SrFeGe3 [I4mm] | r²SCAN | plasma frequency 2.01 eV | rms Fermi velocity 2.83 ×10⁵ m/s | resistivity times mean free path 40.6 ×10⁻¹⁶ Ω m² | lowest plasma frequency 1.48 eV | highest plasma frequency 2.23 eV | resistivity times mean free path along best axis 33.6 ×10⁻¹⁶ Ω m²
Cr$_{2}$Ir$_{3}$B$_{5}$ [#44] | r²SCAN | mean Bader charge (Cr) 1.10 e | mean Bader charge (Ir) -0.49 e | mean Bader charge (B) -0.15 e